Calculated properties

We ran DFT (r2SCAN) on cubic double perovskite Ba2BiSbO6 and found that its energy above hull is 7 meV/atom, its cohesive energy is 4.82 eV/atom, its density is 7.38 g/cm³ and its formation energy with spin-orbit coupling is -2.172 eV/atom. When RbVF4 (C2/c) is calculated with r2SCAN+U, the field gradient Vzz (Rb) is 0.30 ×10²¹ V/m², the field gradient's asymmetry (Rb) is 0.60, the quadrupole coupling size (Rb) is 0.955 MHz, the highest NQR line (Rb) is 0.506 MHz, the field gradient Vzz (V) is -7.12 ×10²¹ V/m² and the field gradient's asymmetry (V) is 0.87. We ran DFT (r2SCAN) on Y4Sc2C3S3 (C2/c) and found that its energy above hull is 51 meV/atom, its cohesive energy is 6.18 eV/atom and its density is 4.45 g/cm³. When CdRh2 (Fd-3m) is calculated with vdW-DF-cx, the density of states within about 0.2 eV of the Fermi level is 1.231 states/eV per atom. When Co2GaBiO6 (R3) is calculated with DFT (r2SCAN) (remark: not the ground state), the calculated band gap is 0.0 eV. We ran r2SCAN+rVV10 and r2SCAN on Cs2UO2Br4 (P2_1/c) and found that its strongest infrared line is 916 cm-1, its strongest infrared line's intensity is 514 km/mol, its total infrared intensity is 1305 km/mol and its highest polar longitudinal frequency is 933 cm-1. When Ag2PtF6 (R-3) is calculated with r2SCAN+rVV10, the elastic constant (C11) is 71.7 GPa, the elastic constant (C12) is 53.4 GPa, the elastic constant (C13) is 39.0 GPa, the elastic constant (C33) is 36.9 GPa, the elastic constant (C44) is 13.5 GPa and the elastic constant (C14) is 4.5 GPa. When the point defect Al_Si in CuInSiS4 (I-4) (in the growth environment that most promotes this defect) is calculated with r2SCAN with HSE06 band edges, the formation energy with Fermi level at valence band top (charge +1) is 1.61 eV, the formation energy with Fermi level at valence band top (charge 0) is 0.70 eV and the formation energy with Fermi level at valence band top (charge -1) is 1.54 eV. We ran DFT (r2SCAN) on Zr6MnAg (I4/mmm) and found that its bulk modulus is 94 GPa. We ran DFT (r2SCAN) on ThNiSnH2 (P6_3/mmc) and found that its states at Fermi level with spin-orbit coupling is 0.08 per eV per atom. We ran DFT (r2SCAN) on BaSrCa2Au4 (R-3m) and found that its elastic constant (C11) is 69.9 GPa, its elastic constant (C12) is 39.8 GPa, its elastic constant (C13) is 27.1 GPa, its elastic constant (C33) is 27.4 GPa, its elastic constant (C44) is 19.9 GPa and its elastic constant (C14) is -1.5 GPa. When a LiBr (110)/Cu2ZnGeS4 (110) junction, lattice match 2 is calculated with r2SCAN+rVV10, the work of separation is 0.504 J/m², the shortest distance across is 2.39 Å and the interface dipole is -0.0679 eV.